{"formula": "AgRb5As2", "sg": "R-3m, No. 166", "xc": "DFT-PBEsol", "ΔE_f [eV per atom]": -0.3}
{"formula": "AgRu2Mg3", "sg": "P4/mmm, No. 123", "xc": "AM05", "ΔE_f [eV per atom]": 0.1}
{"formula": "Cr3FeO8", "sg": "Cmmm, No. 65", "xc": "DFT-r2SCAN", "ΔE_f [eV per atom]": -2.0}
{"formula": "HfRh3", "sg": "Pm-3m", "xc": "revPBE", "ΔE_f [eV per atom]": -0.7}